Calculated properties

1. Sn4As3S (space group Amm2): r2SCAN calculated band gap with spin-orbit coupling 0.00 eV
2. Sc5SeS5 (space group C2/m), neutral S monovacancy (VS), under S-rich conditions, 4i site with fractional coordinates 0.17, 0, 0.33: r2SCAN formation energy 4.54 eV
3. non-crystalline SiAlON (37.2 at.% Si, 4.6 at.% Al, 11.6 at.% O and 46.5 at.% N): r2SCAN+rVV10 (remark: a learned potential made the glass) density 2.951 g/cm³, Young's modulus 219 GPa, mean coordination of the cations 4.01, mean bond length 1.738 Å, formation energy -1.43 eV/atom
4. amorphous Sb12Ge7Se81: r2SCAN+rVV10 (remark: a learned potential made the glass) electronic dielectric constant 8.59, static dielectric constant 15.0
5. Ca4Pt2AgAu (space group R-3m): r2SCAN volume 22.3 Å³ per atom
6. magnesium orthoborate (space group Pnnm), native O interstitial (O_i), defect formation energy minimized over growth conditions: r2SCAN with HSE06 band edges formation energy with Fermi level in mid gap 2.98 eV
7. In7NP6 (space group I-4m2): r2SCAN+rVV10 formation energy -0.26 eV per atom
8. Sc2Cu3Zn (space group P63/mmc): r2SCAN bulk modulus 110 GPa
9. TiSn4S8Se2 (space group C2/m): PET-OMat-S+D3(BJ) (machine-learned potential) volume 22.6 Å³ per atom
10. Y2Mn2Ge2C (space group C2/m): r2SCAN with spin–orbit coupling magnetic anisotropy constant 0.065 MJ/m³, magnetic anisotropy energy 0.025 meV per magnetic atom
11. I-42d AgInS2(110) on P21/c Pb2O3(10-1): r2SCAN+rVV10 with HSE06 band edges valence offset (film less substrate) 0.46 eV, conduction offset (film less substrate) -0.07 eV
12. HfMnRh4Zn2 (space group P4/mmm): r2SCAN elastic constant (C11) 314 GPa, elastic constant (C12) 101 GPa, elastic constant (C13) 159 GPa, elastic constant (C33) 261 GPa, elastic constant (C44) 106 GPa, elastic constant (C66) 54.7 GPa